Calculated properties

formula & symmetry & functional & result \\
\hline
W$_6$AlSiC$_4$ & No. 187 & PET-MAD-S 1.6 (machine-learned potential) & cell volume V 145.4 Å³; number of formula units Z 1 \\
Hf3Ga5 & Pmmm & BLYP & volume of the unit cell (8 atoms) 151.6 Å³ \\
RuPtCuAl & No. 47 & r2SCAN & volume of the conventional unit cell 53.20 Å³; number of atoms in the cell 4 \\
Cs$_2$HgGeSe$_4$ & No. 121 & LDA & cell volume V 476.8 Å³; number of formula units Z 2 \\
Zr$_6$CrSb$_2$ & No. 189 & r2SCAN+rVV10 & unit-cell volume 192.0 Å³; number of atoms in the cell 9 \\
Ge$_3$Pb$_3$C$_2$ & No. 160 & revPBE & conventional cell volume (hexagonal axes, Z = 3) 556.2 Å³ \\
ordered Ge$_{0.5}$Si$_{0.5}$O$_2$ & No. 164 & rigid-ion Morse (force field) & unit cell volume (12 atoms) 226.8 Å³; volume per atom 18.90 Å³ \\
Y$_2$Ni$_4$AlSi$_3$ & No. 115 & PBEsol & cell volume V (Z = 1) 147.5 Å³ \\
ordered TiS$_{1.5}$Te$_{0.5}$ & No. 156 & r2SCAN+rVV10 & volume of the unit cell (6 atoms) 129.8 Å³ \\
Cd$_4$SeSPo$_2$ & No. 82 & PBEsol & cell volume 501.8 Å³; number of formula units Z 2; volume per atom 31.36 Å³ \\
CuAlCr$_2$Te$_6$ & No. 146 & PBEsol & unit cell volume (hexagonal axes, 30 atoms) 708.7 Å³; volume per atom 23.62 Å³ \\
VO$_2$ (vanadium dioxide) & No. 62 & r2SCAN & unit cell volume (24 atoms) 262.8 Å³; volume per atom 10.95 Å³ \\
Ba$_3$Y$_2$P$_4$ & No. 15 & r2SCAN & conventional cell volume (Z = 4) 1205 Å³ \\
Zn$_2$InGa$_3$O$_8$ & No. 166 & r2SCAN & unit cell volume (hexagonal axes) 461.0 Å³; number of atoms in the cell 42 \\
AgGa$_3$SiSe$_2$ & No. 160 & PBE & cell volume (hexagonal axes, 21 atoms) 488.9 Å³ \\
Pb₃HgSnTe₅ & R3m, No. 160 & PBEsol & volume of the unit cell (hexagonal axes) 947.3 Å³; number of formula units Z 3 \\
YbHg & No. 221 & PBEsol & volume of the conventional unit cell 49.24 Å³; number of atoms in the cell 2; volume per atom 24.62 Å³ \\
ZnCoMoCl7 & Cmc21 & PBE & conventional cell volume 1109 Å³; number of formula units Z 4 \\
Ba2BiTaO6 & P4/mmm & PBEsol & unit-cell volume (10 atoms) 156.8 Å³ \\
InHf$_4$N$_4$ & No. 87 & r2SCAN & unit cell volume 256.2 Å³; number of formula units Z 2 \\
Ba$_4$SiGeO$_4$Se$_4$ & No. 6 & r2SCAN & volume of the conventional unit cell (14 atoms) 330.6 Å³ \\
La$_3$YAg$_4$ & No. 123 & r2SCAN & unit cell volume 213.9 Å³; number of formula units Z 1; volume per atom 26.74 Å³ \\
HfTaCSb & P-6m2 & PET-OMat-S (machine-learned potential) & volume of the conventional unit cell 133.4 Å³; number of atoms in the cell 8 \\
Ta4Ir & I4/m & PBEsol & cell volume (10 atoms) 168.4 Å³ \\